First-principles data

Q: What does r2SCAN give for Zr3Rh2PdZnAl2 (Amm2)?
A: The reflectance at 450 nm is 52 %, the reflectance at 550 nm is 58 %, the reflectance at 633 nm is 57 % and the reflectance at 650 nm is 58 %.

Q: What does r2SCAN give for RhCoSc₂ (P4/mmm, tetragonal)?
A: The reflectance at 450 nm is 43 %, the reflectance at 550 nm is 45 %, the reflectance at 633 nm is 51 % and the reflectance at 650 nm is 52 %.

Q: What does r2SCAN give for Zn₄Mg₂Ba₃ (C2/m, monoclinic)?
A: The reflectance at 450 nm is 54 %, the reflectance at 550 nm is 61 %, the reflectance at 633 nm is 67 % and the reflectance at 650 nm is 68 %.

Q: What does r2SCAN give for GaIn₃Au₂Ca₂ (Cm, monoclinic)?
A: The reflectance at 450 nm is 62 %, the reflectance at 550 nm is 56 %, the reflectance at 633 nm is 57 % and the reflectance at 650 nm is 57 %.

Task: estimate the r2SCAN result for In₃PdMg₁₂ (P4/mmm, tetragonal).
Answer: reflectance at 450 nm 80 %, reflectance at 550 nm 81 %, reflectance at 633 nm 85 % and reflectance at 650 nm 85 %

Task: estimate the r2SCAN result for Ga₅MoSc₂ (I4mm, tetragonal).
Answer: reflectance at 450 nm 53 %, reflectance at 550 nm 54 %, reflectance at 633 nm 52 % and reflectance at 650 nm 52 %

Q: What does r2SCAN give for Y2NbIr4Si3 (P-4m2)?
A: The reflectance at 450 nm is 46 %, the reflectance at 550 nm is 43 %, the reflectance at 633 nm is 46 % and the reflectance at 650 nm is 46 %.

Task: estimate the r2SCAN result for Ga₃AgCa₃Si₂ (P6̄2m, hexagonal).
Answer: reflectance at 450 nm 59 %, reflectance at 550 nm 64 %, reflectance at 633 nm 59 % and reflectance at 650 nm 56 %